First-principles data

## wurtzite ZnO [P63mc]
DFT (PBE) results
hole mass (harmonic mean over directions): 0.398 m_e
expt.: hole mass 0.59 m_e (overall value)

## AgTaS2 [R3m]
r2SCAN meta-GGA results
formation energy: -0.84 eV/atom

## (11-20)-oriented rhombohedral MgSiN2 surface [R3m], film 9.3 angstroms in thickness
PBE+D3(BJ) results
surface electron affinity: 3.18 eV

## orthorhombic LuTeI [Pmmn]
r2SCAN+rVV10 results
magnetic moment: 0.00 μB/atom

## monoclinic Ga3AsS3 [Pc]
r2SCAN meta-GGA results
magnetic moment: 0.00 μB/atom

## tetragonal K2NaCrO4 [I-4]
r2SCAN+U results
magnetic moment: 0.00 μB/atom

## NaBeSb [P4/nmm]
HSEsol results
computed band gap: 1.06 eV

## hexagonal La2O2S, at a pressure of 16 GPa
rSCAN results
remark: doubtful
electron effective mass: 0.92 m_e